Simulation summary

Task: estimate the DFT (r2SCAN) result for ordered Hf0.75Zr0.25Ir3 (P4/mmm).
Answer: worst-axis resistivity scaling figure of merit ρ_0 × λ 9.66 ×10⁻¹⁶ Ω m²

Task: estimate the DFT (r2SCAN) result for Ga2NiRhY (P4/nmm).
Answer: worst-axis resistivity scaling figure of merit ρ_0 × λ 21.6 ×10⁻¹⁶ Ω m²

Q: What does r²SCAN+rVV10 give for Tl2MnSb2S6 (C2/m)?
A: The worst-axis resistivity scaling figure of merit ρ_0 × λ is 56.0 ×10⁻¹⁶ Ω m² and the spin polarisation of the current is 44 %.

Q: What does DFT (r2SCAN) give for BPt3Y (P21/m)?
A: The worst-axis resistivity scaling figure of merit ρ_0 × λ is 53.6 ×10⁻¹⁶ Ω m².

Task: estimate the DFT (r2SCAN) result for CaCo2Ga (R-3m).
Answer: worst-axis resistivity scaling figure of merit ρ_0 × λ 225 ×10⁻¹⁶ Ω m²

Task: estimate the DFT (r2SCAN) result for AuMnSn2 (P-3m1).
Answer: worst-axis resistivity scaling figure of merit ρ_0 × λ 22.0 ×10⁻¹⁶ Ω m²

Q: What does DFT (r2SCAN) give for Ir3La6O (Cmc21)?
A: The worst-axis resistivity scaling figure of merit ρ_0 × λ is 48.9 ×10⁻¹⁶ Ω m².

Q: What does DFT (r2SCAN) give for BiCoLa4Sn (Cmcm)?
A: The worst-axis resistivity scaling figure of merit ρ_0 × λ is 73.6 ×10⁻¹⁶ Ω m².

Q: What does DFT (r2SCAN) give for LiErGe (P-62m)?
A: The worst-axis resistivity scaling figure of merit ρ_0 × λ is 397 ×10⁻¹⁶ Ω m².

Q: What does DFT (r2SCAN) give for Al2Ca8Si (Immm)?
A: The worst-axis resistivity scaling figure of merit ρ_0 × λ is 90.4 ×10⁻¹⁶ Ω m² and the spin polarisation of the current is 17 %.

Task: estimate the DFT (r2SCAN) result for Ag8Y (I4/mmm).
Answer: worst-axis resistivity scaling figure of merit ρ_0 × λ 18.9 ×10⁻¹⁶ Ω m²

Q: What does DFT (r2SCAN) give for MoNb14Sn (P4/mmm)?
A: The worst-axis resistivity scaling figure of merit ρ_0 × λ is 8.37 ×10⁻¹⁶ Ω m².